DFT-PBEsol run on ZrAgAl in P-62m, (10-10) surface, 11.7 Å film finished: γ_surf = 1.94 J m-2
r²SCAN+rVV10 run on Cd3ZnTe4 in P-43m, (100) surface, ending in half a plane of Cd over 2 Te finished: γ_surf = 0.48 J m-2
DFT-r2SCAN run on RhCo in I4_1/amd, No. 141, (110) slab, film 7.7 angstroms in thickness finished: γ_surf = 2.34 J m-2
DFT-r2SCAN run on BaRh2Si2 in P2_1/c, No. 14, (001) slab, half a plane of Ba termination above Rh, Si, Rh, Si, Si, Rh, Si, Rh, 2 Ba and Rh finished: γ_surf = 1.25 J m-2
DFT-r2SCAN run on PdSi3P4 in I-42m, No. 121, (101) slab, half a plane of Pd termination above P finished: γ_surf = 0.78 J m-2
DFT-r2SCAN run on Zr2PbN in P63/mmc, (10-10) surface finished: γ_surf = 1.25 J m-2
DFT-r2SCAN run on SrPtAl2 in Cmcm, No. 63, (001) slab, Al termination above SrPt finished: γ_surf = 1.17 J m-2
DFT-r2SCAN run on litidionite (KNaCuSi4O10), (01-1) slab, half a plane of O termination above Si, O, half a plane of O and O finished: γ_surf = 0.54 J m-2
DFT-r2SCAN run on Gd11ScAl20O48 in F222, No. 22, (010) slab (remark: may be polar) finished: γ_surf = 2.09 J m-2
DFT-r2SCAN run on V3Mo2B6 in Cmmm, (010) surface finished: γ_surf = 2.85 J m-2
DFT-r2SCAN run on Ti5Sn3 in P6_3/mcm, No. 193, (0001) slab, half a plane of Ti termination above Ti3Sn3 finished: γ_surf = 1.51 J m-2
DFT-r2SCAN run on Hf2Si in I4/mcm, No. 140, (110) slab finished: γ_surf = 2.66 J m-2
DFT-r2SCAN run on MnRh3Pt in P2_1/m, No. 11, (010) slab, film 5.7 angstroms in thickness (remark: not the ground state; doubtful) finished: γ_surf = 2.28 J m-2
DFT-r2SCAN run on LaScP2 in R-3m, No. 166, (11-20) slab, film 11.9 angstroms in thickness (remark: doubtful: it includes the strain energy of another functional's geometry) finished: γ_surf = 1.33 J m-2
DFT (LDA) run on Hf3TiBi2P2 in P3m1, No. 156, (11-20) slab, film 9.4 angstroms in thickness (remark: doubtful: it includes the strain energy of another functional's geometry) finished: γ_surf = 1.83 J m-2
DFT-r2SCAN run on CaMg2Rh in Pnma, No. 62, (010) slab finished: γ_surf = 0.85 J m-2